Computed values

Y6CN2 (C2/m, #12) / DFT-r2SCAN / cell volume 393.3 Å³ / number of formula units Z 2
CsRbBi2F8 (cesium rubidium bismuth fluoride) (P2/m, #10) / SevenNet-0 (machine-learned potential) / unit-cell volume 235.2 Å³ / number of formula units Z 1
Sr2ZrGeO6 (Fm-3m, #225) / DFT-PBEsol / volume of the conventional unit cell 495.7 Å³ / number of formula units Z 4 / volume per atom 12.39 Å³
CaIrCuZn (R3m) / PBEsol+U / conventional cell volume (hexagonal axes) 229.6 Å³ / number of formula units Z 3 / volume per atom 19.13 Å³
PbBrI (C2/m, #12) / r²SCAN+rVV10 / unit cell volume (Z = 4) 467.8 Å³
Sr-Mg-Al-In compound Sr2MgAlIn2 (Cm, #8) / DFT-r2SCAN / cell volume V (12 atoms) 346.9 Å³ / volume per atom 28.91 Å³
Ti4N4SO (Cm) / SevenNet-0 (machine-learned potential) / volume of the conventional unit cell 344.2 Å³ / number of atoms in the cell 20
HgCdSTe (P3m1, #156) / Stillinger-Weber (force field) / volume of the unit cell 116.0 Å³ / number of atoms in the cell 4
Pd2Si (Fm-3m) / optB86b-vdW / volume of the conventional unit cell (12 atoms) 185.0 Å³
Cs2LiBiCl6 (cesium lithium bismuth chloride) (Fm-3m, #225) / PET-OMat-S (machine-learned potential) / cell volume (40 atoms) 1243 Å³
BaTiO3 (Amm2) / PET-OMat-S (machine-learned potential) / unit cell volume (10 atoms) 135.9 Å³ / volume per atom 13.59 Å³
V2MoSi5C8 (R3m, #160) / DFT-PBEsol / cell volume (hexagonal axes) 521.8 Å³ / number of atoms in the cell 48
LaAg2GaS4 (I-4) / DFT-r2SCAN / unit cell volume 402.1 Å³ / number of atoms in the cell 16
high-temperature BaGeO3 / DFT-PBE / volume of the unit cell (20 atoms) 353.0 Å³
LaAgF4 (lanthanum silver fluoride) (P4/mmm, #123) / PBEsol+U+D3(BJ) / unit-cell volume 91.99 Å³ / number of formula units Z 1 / volume per atom 15.33 Å³
TaVCSi (P-3m1) / rVV10 / cell volume (Z = 2) 103.0 Å³
Al3P2Sb (P3m1) / PBE+D4 / unit-cell volume 137.9 Å³ / number of atoms in the cell 6
Cd3PBi (Cmme, #67) / RPBE / cell volume (20 atoms) 566.7 Å³
ordered Hf0.75Zr0.25Se2 (C2/m, #12) / PET-OMAD-S+D3(BJ) (machine-learned potential) / unit cell volume (24 atoms) 541.1 Å³
LiFeBr4 (lithium iron bromide) (I-4, #82) / DFT-HSE06 / unit cell volume (Z = 2) 419.3 Å³ / volume per atom 34.94 Å³
CeSeSI2 (C2/m, #12) / r²SCAN+rVV10 / unit-cell volume 709.0 Å³ / number of formula units Z 4 / volume per atom 35.45 Å³
ordered Mg0.5Zn0.5Te (Cm, #8) / DFT-PBEsol / unit-cell volume (24 atoms) 735.4 Å³
CsNaPtCl6 (cesium sodium platinum chloride) (P312, #149) / r²SCAN+rVV10 / unit-cell volume (Z = 1) 289.4 Å³
CaBiSe2F (P4/nmm) / DFT-HSE06 / unit cell volume 238.6 Å³ / number of formula units Z 2
Cd2Al3GaTe8 (C2) / PET-MAD-S 1.6 (machine-learned potential) / unit-cell volume 921.5 Å³ / number of formula units Z 2 / volume per atom 32.91 Å³
Hf2CN (I41/amd, #141) / PET-OMat-S (machine-learned potential) / volume of the unit cell (Z = 4) 193.8 Å³
ScH3O3 (P63/m, #176) / DFT-PBEsol / unit cell volume 105.5 Å³ / number of atoms in the cell 14
ε-GaTe / PBE+D3(BJ) / volume of the unit cell 238.4 Å³ / number of atoms in the cell 8
Cd2Hg2SSe3 (Pm) / Stillinger-Weber (force field) / unit cell volume 217.3 Å³ / number of formula units Z 1 / volume per atom 27.16 Å³
ZnGeAs2 (R3m, #160) / DFT-PBE / unit cell volume (hexagonal axes, 12 atoms) 285.0 Å³
Lu3ScO6 (lutetium scandium oxide) (R-3, #148) / DFT-HSE06 / cell volume V (hexagonal axes) 807.0 Å³ / number of formula units Z 6 / volume per atom 13.45 Å³
MgLu2SiO6 (I4/m, #87) / DFT-PBEsol / unit cell volume (Z = 2) 198.4 Å³ / volume per atom 9.922 Å³